La3Pt8Ga3 in C2/m was studied in r2SCAN, where its permittivity at 633 nm (ε1) equals -0.71 and its permittivity at 633 nm (ε2) equals 20.

Within r²SCAN+rVV10, Ba2CuGe in R3m is found to have a cohesive energy of 3.56 eV/atom and a density of 4.55 g/cm³.

Within r2SCAN, CsCO2N5 in C2/c is found to have an energy above hull of 614 meV/atom, a cohesive energy of 4.36 eV/atom and a density of 2.90 g/cm³.

Within r²SCAN+rVV10, K3Bi3ZrS8 in R-3m is found to have a volume of 28 Å³ per atom.

The (10-10) surface of ScZrAu2Ga2 in P-6m2 (2 Ga termination above ScZr and, on the other side, 2 Au termination above ScZr) was studied in r2SCAN, where its mean surface energy equals 1.89 J/m² and its mean tensile surface stress averaged over directions equals 2.6 N/m.

Within r2SCAN, MgNiAl4 in Cmcm is found to have a permittivity at 633 nm (ε1) of -13 and a permittivity at 633 nm (ε2) of 30.

Ag2Cu2TiS4 in I-42m was studied in r²SCAN shifted to the HSE06 gap, where its refractive index at long wavelengths equals 2.64, its electronic permittivity equals 6.99, its refractive index at 589 nm equals 2.93, its birefringence at long wavelengths equals 0.072, its birefringence at 589 nm equals 0.106 and its onset of direct absorption at 1 per μm equals 2.78 eV.

Within MS1, Au2Ag3 in C2/m (remark: doubtful: it includes the strain energy of another functional's geometry) is found to have a formation energy of -0.1 eV per atom.

Hf3NbS8 in R-3m was studied in rev-vdW-DF2, where its volume equals 22 Å³ per atom.

Within r²SCAN, static, by perturbation theory, wurtzite AlN in P63mc is found to have a static d for like polarisations in the best direction of 3.63 pm/V and a powder's static d of 1.56 pm/V.

Within r2SCAN, ordered Ba0.2Sr0.8O in C2/m (remark: without LO-TO splitting) is found to have a highest zone-center phonon frequency of 411 cm⁻¹.

Zn vacancy in Zn4P6N12S in I-43m was studied in HSE06, where its transition level above valence band (-1/-2) equals 1.49 eV and its transition level below conduction band (-1/-2) equals 4.34 eV.

fluorite EuF2 was studied in r2SCAN, where its isotropic shear modulus equals 32.9 GPa, its isotropic Young's modulus equals 86.4 GPa, its isotropic Poisson's ratio equals 0.313, its elastic constant C11 equals 124 GPa, its elastic constant C12 equals 53.4 GPa and its elastic constant C13 equals 53.4 GPa. As measured, it has a shear modulus of 30.79 GPa (fluorite, single crystal, 300 K, Hill average of single-crystal constants, ultrasonic pulse), a Poisson's ratio of 0.294 (fluorite, 300 K, Hill average, ultrasonic pulse), a C11 of 107.4 GPa (fluorite, single crystal, 300 K, ultrasonic) and a C12 of 50.1 GPa (fluorite, single crystal, 77 K, ultrasonic).

Within r2SCAN, PuPdP in P63/mmc is found to have an energy above hull of 0.0 meV/atom, a cohesive energy of 4.77 eV/atom, a density of 10.75 g/cm³ and a formation energy with spin-orbit coupling of -1.157 eV/atom.

Within r²SCAN+rVV10, AgInI4 in I-4 (species: I) is found to have a mean energy to give off all its I as a solid of 0.72 eV per I atom and a mass that it can give off as I of 69.5 %.

Be on B's site next to a vacancy of B in h-BN in P63/mmc was studied in PBE0 (remark: Be_B–v_B(-3) may not be converged; Be_B–v_B can rearrange into a lower defect; v_B can rearrange into a lower defect), where its binding energy (positive if they attract) (Be_B(-1) + v_B(-2) → Be_B–v_B(-3)) equals -0.99 eV.

Within r2SCAN, AgAsTeO6 in P-31c is found to have a mean electron effective mass of 0.36 electron masses.

CaPdCuAl in R3m was studied in r2SCAN, where its plasma frequency equals 6.34 eV, its rms Fermi velocity equals 7.88 ×10⁵ m/s, its resistivity times mean free path equals 10.6 ×10⁻¹⁶ Ω m², its lowest plasma frequency equals 3.95 eV, its highest plasma frequency equals 7.25 eV and its resistivity times mean free path along best axis equals 8.45 ×10⁻¹⁶ Ω m².

Within r²SCAN+rVV10, Ba2HfTe2S2 in I4/mmm is found to have a rms displacement at 298 K (S, c) of 0.115 Å and a rms displacement at 298 K (S, perpendicular to c) of 0.100 Å.

The (10-14) surface of CoCO3 in R-3c (ending in O over CoCO, from the bulk band edges) was studied in HSE06, where its surface ionization energy equals 7.5 eV.

Within r2SCAN, SrYMg2Au4 in R-3m is found to have a shear modulus of 25.0 GPa, a Young's modulus of 66.1 GPa, a Poisson ratio of 0.32, a density of 9.23 g/cm³, a hydrostatic bulk modulus of 57.8 GPa and a universal anisotropy index of 0.42.

CaVOS2 in C2/m was studied in r2SCAN, where its rms displacement at 298 K (O, a) equals 0.073 Å, its rms displacement at 298 K (O, b) equals 0.091 Å, its rms displacement at 298 K (O, c) equals 0.090 Å, its rms displacement at 298 K (S, a) equals 0.092 Å, its rms displacement at 298 K (S, b) equals 0.079 Å and its rms displacement at 298 K (S, c) equals 0.089 Å.

C17H14CuN5S in P-1 was studied in HSE06, where its computed band gap equals 2.8 eV.

Within r²SCAN + spin-orbit coupling, Cu2P7 in C2/m is found to have a r2SCAN gap with the coupling of 0.79 eV.

Within r²SCAN with HSE06 band edges, a vanadium atom occupying a germanium lattice site in Ca2GeSiN4 in I-4 (in equilibrium with the phases into which the crystal would decompose) is found to have a formation energy with Fermi level in mid gap of 1.46 eV.

Within r2SCAN, ZrTa2Ru in Immm is found to have a nearest neighbours (Zr–Ru) of 2.79 Å and a nearest neighbours (Ta–Ta) of 2.80 Å.

Within r2SCAN, PtCd3 in C2/m is found to have a formation energy of -0.2 eV per atom.

Within r2SCAN, Y3Ni2IrIn3 in P-62m is found to have a unscreened plasma energy of free electrons of 3.68 eV, a least unscreened plasma energy over polarisations of 3.42 eV, a lowest plasmon of 13.12 eV, a sunlight absorbed by an opaque piece of 43 %, a daylight through a 10 nm film of 27 % and a width of hyperbolic range of 0.00 eV.

Within r²SCAN + spin-orbit coupling, holes in Ag3NbS4 in P-43m is found to have a Seebeck coefficient at 600 K (doping 1e+18 per cm³) of 682 μV/K, a Seebeck coefficient at 600 K (doping 1e+19 per cm³) of 485 μV/K, a Seebeck coefficient at 600 K (doping 1e+20 per cm³) of 294 μV/K and a Seebeck coefficient at 600 K (doping 1e+21 per cm³) of 125 μV/K.

Within r²SCAN+U+rVV10, CrF5 in Pbcm is found to have a highest phonon frequency of 855 cm-1, a highest longitudinal phonon frequency at gamma of 855 cm-1, a mean phonon frequency of 345 cm-1, a Debye temperature of the mean phonon frequency of 663 K, a widest phonon gap of 161 cm-1 and a zero point energy of 64.2 meV/atom.

Within LDA, WTa3 in Cmmm is found to have a volume of 17 Å³ per atom.

Ga4As3F3 in Cm was studied in WC, where its computed smallest direct gap equals 0.666 eV.